## TaCoP (No. 62)
r²SCAN results
volume of the conventional unit cell: 150.2 Å³
number of atoms in the cell: 12

## ZnTeMoO₆ (No. 18)
PET-MAD-S 1.6+D3(BJ) (machine-learned potential) results
volume of the conventional unit cell: 231.8 Å³
number of formula units Z: 2

## C₁₃H₁₆O₃ (No. 4)
r²SCAN+rVV10 results
volume of the conventional unit cell: 535.7 Å³
number of atoms in the cell: 64

## Gd₇Cu₁₆TaO₃₂ (No. 5)
HSE results
volume of the conventional unit cell: 1230 Å³
number of formula units Z: 2
volume per atom: 10.98 Å³

## HgGaAlSe₄ (No. 82)
r²SCANh results
volume of the conventional unit cell: 363.6 Å³
number of formula units Z: 2
volume per atom: 25.97 Å³

## rhombohedral TiF₃
B3LYP results
volume of the conventional unit cell (hexagonal axes, Z = 6): 373.9 Å³

## PbMoF₆ (No. 148)
r²SCAN results
remark: doubtful: it relaxed to a cell whose proportions differ from the given one's by over 8%
volume of the conventional unit cell (hexagonal axes): 402.4 Å³
number of formula units Z: 3

## TaNb₂C₃ (No. 71)
PET-OMat-S (machine-learned potential) results
volume of the conventional unit cell (12 atoms): 136.4 Å³

## Hf₂SnS₄Se₂ (No. 156)
r²SCAN+D3(BJ) results
volume of the conventional unit cell (9 atoms): 211.4 Å³

## Sc2MnCo3 (Cmmm)
GGA-PBEsol results
volume of the conventional unit cell: 159.9 Å³
number of formula units Z: 2
volume per atom: 13.32 Å³

## Pb₂MgZnS₄ (No. 6)
r²SCAN results
volume of the conventional unit cell: 219.3 Å³
number of formula units Z: 1
volume per atom: 27.41 Å³

## TlBiS₂ (No. 166)
r²SCAN results
volume of the conventional unit cell (hexagonal axes, Z = 3): 326.9 Å³
volume per atom: 27.25 Å³

## NiZrO₃ (No. 161)
SevenNet-l3i5 (machine-learned potential) results
volume of the conventional unit cell (hexagonal axes): 351.7 Å³
number of atoms in the cell: 30

## ZnIn₃PSe₄ (No. 1)
BEEF-vdW results
volume of the conventional unit cell: 257.3 Å³
number of formula units Z: 1
volume per atom: 28.59 Å³

## BaInF5 (Immm)
r²SCAN results
volume of the conventional unit cell (14 atoms): 282.2 Å³
volume per atom: 20.16 Å³

## BaLu₂SnO₆ (No. 146)
HSE results
volume of the conventional unit cell (hexagonal axes, Z = 3): 427.5 Å³

## Li3LuAs2 (P-3m1)
SevenNet-l3i5 (machine-learned potential) results
volume of the conventional unit cell: 102.5 Å³
number of atoms in the cell: 6

## Ti₇NiSi₈ (No. 8)
GGA-PBEsol results
volume of the conventional unit cell (32 atoms): 456.8 Å³

## BeSeO₄ (No. 82)
LDA results
volume of the conventional unit cell (12 atoms): 148.8 Å³
volume per atom: 12.40 Å³

## VCrIr₆ (No. 123)
MACE-MPA-0 (machine-learned potential) results
volume of the conventional unit cell (Z = 1): 112.9 Å³
volume per atom: 14.11 Å³

## Eu₂PdPtGe₆ (No. 38)
HSEsol results
volume of the conventional unit cell: 392.9 Å³
number of formula units Z: 2
volume per atom: 19.65 Å³

## Li2CaUSe4 (P2/m)
r²SCAN results
volume of the conventional unit cell (8 atoms): 190.6 Å³
volume per atom: 23.83 Å³

## Ru₂ZnAl₃ (No. 123)
PET-MAD-S 1.6 (machine-learned potential) results
volume of the conventional unit cell: 81.72 Å³
number of atoms in the cell: 6

## C₁₁H₁₁NO₃ (No. 2)
r²SCAN+rVV10 results
volume of the conventional unit cell (Z = 2): 471.1 Å³

## ZrTi₂MoN₄ (No. 123)
MACE-MPA-0 (machine-learned potential) results
volume of the conventional unit cell (Z = 1): 85.03 Å³

## Li9Ir5Ga4 (P-3m1)
r²SCAN results
volume of the conventional unit cell (18 atoms): 234.9 Å³

## ordered Ga₀.₅Al₀.₅As₀.₅P₀.₅ (No. 26)
GGA-PBEsol results
volume of the conventional unit cell (8 atoms): 171.9 Å³

## Nb2AsP (Cm)
SevenNet-0 (machine-learned potential) results
volume of the conventional unit cell: 274.2 Å³
number of formula units Z: 4

## 1T-TiSe₂ (No. 164)
SCAN results
volume of the conventional unit cell: 68.28 Å³
number of atoms in the cell: 3

## Cs₂PbF₂Cl₂ (No. 139)
GGA-PBEsol results
volume of the conventional unit cell: 407.3 Å³
number of atoms in the cell: 14

## TiIrFeGe (I-4m2)
GGA-PBEsol results
volume of the conventional unit cell (Z = 2): 104.9 Å³

## zinc-blende ZnSe (No. 216)
r²SCAN+D3(BJ) results
volume of the conventional unit cell (8 atoms): 179.0 Å³
volume per atom: 22.38 Å³